Q: What does r²SCAN give for cubic PbCsI3?
A: The unit cell volume is 255.9 Å³ and the number of formula units Z is 1.

Q: What does GGA-PBEsol give for SnTl2CdSb4 in Cm?
A: The unit cell volume (Z = 2) is 568.2 Å³.

Task: estimate the r2SCAN+rVV10 result for IrN2O7 in P21.
Answer: conventional cell volume 445.2 Å³ and number of formula units Z 4

Q: What does r2SCAN+rVV10 give for ReAgTe4 in P21/c?
A: The volume of the unit cell is 302.0 Å³, the number of formula units Z is 2 and the volume per atom is 25.17 Å³.

Q: What does MS-PBEl give for CaAs in P-62m?
A: The unit cell volume (Z = 6) is 328.1 Å³.

Task: estimate the r2SCAN+rVV10 result for C14H14N2O4 in P-1.
Answer: volume of the conventional unit cell 293.8 Å³ and number of formula units Z 1

Task: estimate the HSEsol result for NbPdGe in Pnma.
Answer: conventional cell volume 184.3 Å³ and number of formula units Z 4

Q: What does r²SCAN give for rock-salt SnP in Fm-3m?
A: The volume of the unit cell (Z = 4) is 171.0 Å³ and the volume per atom is 21.38 Å³.

Q: What does r2SCAN+D3(BJ)-ATM give for RhClI2 in C2/m?
A: The unit cell volume is 482.4 Å³, the number of atoms in the cell is 16 and the volume per atom is 30.15 Å³.

Q: What does SevenNet-l3i5 (machine-learned potential) give for Nb2V2HfN5 in I4mm?
A: The cell volume V is 210.4 Å³ and the number of atoms in the cell is 20.

Task: estimate the GGA-PBE result for Mo5TaN6 in C2/m.
Answer: cell volume V (Z = 2) 244.7 Å³

Q: What does HSE give for Ga5InN6 in P3m1?
A: The conventional cell volume (12 atoms) is 144.3 Å³.

Q: What does MACE-MPA-0+D3(BJ) (machine-learned potential) give for In4Se3S in Pm?
A: The cell volume is 235.1 Å³ and the number of formula units Z is 1.

Task: estimate the GGA-PBEsol result for Tl4SSe in P-1.
Answer: unit cell volume 180.3 Å³, number of formula units Z 1 and volume per atom 30.04 Å³

Task: estimate the MACE-MPA-0 (machine-learned potential) result for TiNbAl6 in C2/m.
Answer: unit-cell volume (Z = 2) 248.1 Å³

Task: estimate the PET-OMAD-S (machine-learned potential) result for Cs2AuCuTeSe in P1.
Answer: unit-cell volume 235.3 Å³ and number of atoms in the cell 6

Q: What does GGA-PBE give for WN in P63/mmc?
A: The conventional cell volume is 82.34 Å³ and the number of atoms in the cell is 8.

Q: What does MACE-MPA-0 (machine-learned potential) give for Ti2HfMg3N6 in C2/m?
A: The volume of the conventional unit cell is 249.7 Å³ and the number of atoms in the cell is 24.

Task: estimate the GGA-PBE result for fluorite-type PtGa2 in Fm-3m.
Answer: unit-cell volume (Z = 4) 217.3 Å³ and volume per atom 18.11 Å³

Q: What does GGA-PBEsol give for Rb3Y18Sn4Se17 in C2/m?
A: The cell volume V (84 atoms) is 2187 Å³ and the volume per atom is 26.04 Å³.

Task: estimate the GGA-PBEsol result for KLaHf2O6 in Amm2.
Answer: unit cell volume 272.7 Å³, number of formula units Z 2 and volume per atom 13.64 Å³

Task: estimate the r²SCAN result for ZnAg2SiSe2S2 in Pc.
Answer: volume of the unit cell (16 atoms) 358.4 Å³

Q: What does vdW-DF2 give for Mo3WZr2 in R-3m?
A: The unit cell volume (hexagonal axes) is 351.3 Å³ and the number of formula units Z is 3.

Task: estimate the r2SCAN+rVV10 result for WZnS4 in I-4.
Answer: unit cell volume 285.8 Å³, number of atoms in the cell 12 and volume per atom 23.82 Å³